Computed values

[SOGGA] NiCo3B2 in Fmm2 (remark: other calculations of this phase find no net moment): magnetic moment = 2.66 μB per formula unit